Computed values

Calculations on fcc Au(111)/TiO₂(110) [P4₂/mnm] with r2SCAN+rVV10 yield a closest atomic contact across the interface of 2.48 Å and a dipole-induced potential shift at the interface of -0.0159 eV.

Calculations on tetragonal ZrH₂(101)/tetragonal PbTiO₃(100) with r2SCAN+rVV10 yield a closest atomic contact across the interface of 1.98 Å and a dipole-induced potential shift at the interface of 0.30 eV.

With r2SCAN+rVV10, we obtain for F-43m GaP(100) on Cmc21 SrBi2Ta2O9(100) a closest atomic contact across the interface of 1.93 Å and a dipole-induced potential shift at the interface of 0.27 eV.

With r2SCAN+rVV10, we obtain for 6H SiC(10-10)/orthorhombic PbZrO₃(011) a closest atomic contact across the interface of 1.62 Å.

With r2SCAN+rVV10, we obtain for fcc Pd(100)/cubic BaS(100) a closest atomic contact across the interface of 2.52 Å and a dipole-induced potential shift at the interface of 2.47 eV.

With r2SCAN+rVV10, we obtain for C2/m Ni3Sn4(100) on P63mc GaN(10-10) a closest atomic contact across the interface of 1.90 Å.

With r2SCAN+rVV10, we obtain for tetragonal TaMoN(001)/hexagonal AlN(10-10) a closest atomic contact across the interface of 2.27 Å and a dipole-induced potential shift at the interface of -1.13 eV.

Calculations on P-31m Ta2N(10-10) on Fd-3m Y2Ti2O7(100) with r2SCAN+rVV10 yield a closest atomic contact across the interface of 1.92 Å and a dipole-induced potential shift at the interface of -0.646 eV.